At the DFT-r2SCAN level, ZnHfRuO6 (space group P-31c) shows an enthalpy of formation of -1.92 eV/atom.
According to DFT-HSE06, Zn5S2SeTe2 (space group Cm) has a cell length a of 13.55 Å, a lattice constant b of 4.084 Å, a unit cell dimension c of 9.975 Å, a mass per unit volume of 5.029 g/cm3, a mean nearest-neighbour (NN) spacing of 2.427 Å and an angle between the a and c axes of the conventional cell of 119.8 deg.
According to DFT-r2SCAN, a neutral missing Se atom in Sc5SiSe4 (space group I4/m) (Se-rich) has an energy of formation of 4.32 eV.
At the DFT-r2SCAN level, Nb4Co4Si7 (space group I4/mmm) shows an enthalpy of formation of -0.64 eV/atom.